Calculated properties

Within r2SCAN, Ru$_{2}$Rh$_{9}$Pt (space group P4/mmm) is found to have a unit cell volume of 165.7 Å³ and a number of atoms in the cell of 12.

Within r2SCAN+rVV10, KMgHfF$_{7}$ (space group Cmcm) is found to have a unit cell volume of 539.2 Å³, a number of atoms in the cell of 40 and a volume per atom of 13.48 Å³.

CrF$_{3}$ (space group R$\bar{3}$c) was studied in PBE, where its unit cell volume (hexagonal axes, 24 atoms) equals 301.4 Å³.

Pt$_{2}$NBr (space group P$\bar{4}$m2) was studied in PBEsol, where its unit cell volume equals 64.74 Å³ and its number of formula units Z equals 1.